First-principles data

Sc6WO12 (R-3) by hybrid DFT (HSE06) -> magnetic moment 0.00 μB/formula unit
LiZn2ScS4 (P3m1) by r2SCAN+rVV10 -> net magnetic moment 0.00 μB per formula unit
Be3As2O6 (I-43m) by DFT (r2SCAN) -> magnetic moment 0.00 μB per formula unit
Ni2Cu3Ag3Al2 (Pm) by DFT (LDA) -> magnetic moment per formula unit 0.14 μB
MnGaAl3 (Imma) by DFT (r2SCAN) -> total magnetic moment per formula unit 0.00 Bohr magnetons
K4CrAgP3 (P21/m) by r2SCAN+rVV10 -> total spin moment 0.00 μB/formula unit
Zr3Ti4Al2 (P63/mmc) by DFT (r2SCAN) -> magnetic moment 1.42 μB per formula unit
NbV2C (Cmcm) by DFT (r2SCAN) -> total magnetic moment per formula unit 0.00 Bohr magnetons